Calculated properties

FeAsS (space group P21/c) | r²SCAN | unit cell volume: 170.5 Å³ | number of atoms in the cell: 12
ordered Mg0.25Zn0.75Se (space group Cm) | PBE | unit cell volume (16 atoms): 391.6 Å³ | volume per atom: 24.47 Å³